Computed values

Task: estimate the r²SCAN result for ZnAlON (space group Pmc21).
Answer: spontaneous polarization P_s 116 μC/cm2, barrier height for polarisation switching, upper bound 149 meV/atom, potential-well depth of the polar phase (upper limit) 142 meV/atom, upper bound on the ideal switching field 52.8 MV/cm and energy difference ΔE (non-polar reference minus polar structure) 142 meV/atom

Task: estimate the r2SCAN+U result for Mg2CoWO6 (space group R3).
Answer: spontaneous polarization P_s 83.0 μC/cm2 and barrier height for polarisation switching, upper bound 72.7 meV/atom

Q: What does r²SCAN give for LiNbO3-type magnesium metastannate?
A: The spontaneous polarization P_s is 74.3 μC/cm2, the barrier height for polarisation switching, upper bound is 105 meV/atom, the potential-well depth of the polar phase (upper limit) is 105 meV/atom, the upper bound on the ideal switching field is 31.6 MV/cm and the energy difference ΔE (non-polar reference minus polar structure) is 105 meV/atom.

Task: estimate the r2SCAN+U result for CaBi2MnO6 (space group R3).
Answer: spontaneous polarization P_s 87.5 μC/cm2, barrier height for polarisation switching, upper bound 106 meV/atom, potential-well depth of the polar phase (upper limit) -33.9 meV/atom, upper bound on the ideal switching field 47.7 MV/cm and energy difference ΔE (non-polar reference minus polar structure) -33.9 meV/atom

Task: estimate the r²SCAN result for LiNbO3-type zinc metatitanate.
Answer: spontaneous polarization P_s 95.1 μC/cm2, barrier height for polarisation switching, upper bound 32.0 meV/atom, potential-well depth of the polar phase (upper limit) 32.0 meV/atom, upper bound on the ideal switching field 8.2 MV/cm and energy difference ΔE (non-polar reference minus polar structure) 32.0 meV/atom